DFT results

r²SCAN+U predicts that MgMn$_{2}$V$_{2}$O$_{8}$ [Amm2] (T/K = 600) has a median phonon MFP for thermal transport of 5.2 nm, a median group velocity v$_{g}$ of the heat carriers of 2.9 km s⁻¹ and a κ-weighted median phonon relaxation time of 1.8 ps.

r2SCAN predicts that Ca$_{2}$Pd$_{2}$Sn [C2/c] has an elastic constant C$_{11}$ of 105 GPa, an elastic constant C$_{12}$ of 44.3 GPa, an elastic constant C$_{13}$ of 56.8 GPa, an elastic constant C$_{22}$ of 92.7 GPa, an elastic constant C$_{23}$ of 50.2 GPa and an elastic constant C$_{33}$ of 94.1 GPa.